First-principles data

crystal; symmetry; functional; result
rhombohedral copper chromium diselenide (CuCrSe₂); R3m; r²SCAN; "rms displacement along one axis at 298 K (Cu) 0.126 Å; rms displacement along one axis at 298 K (Cr) 0.082 Å; rms displacement along one axis at 298 K (Se) 0.085 Å"
K2PuBr6; C2/m; r2SCAN+U; band centre from the valence band top (filled shells, Br 4p) -1.16 eV